[HSE06 + spin-orbit coupling] Bi₂GeSe₄ in R3̄m, No. 166: electron mass in the lightest direction = 0.12 m_e, electron mass in the heaviest direction = 0.54 m_e, electron density of states mass = 0.17 m_e, effective density of conduction states at 300 K = 1.7e+18 per cm³, hole mass = 0.24 m_e, hole mass in the lightest direction = 0.18 m_e
[HSE06 + spin-orbit coupling] Ta2PdS6 in C2/m: electron mass in the lightest direction = 0.17 m_e, electron mass in the heaviest direction = 16 m_e, electron density of states mass = 3.3 m_e, effective density of conduction states at 300 K = 1.5e+20 per cm³, hole mass = 0.28 m_e, hole mass in the lightest direction = 0.11 m_e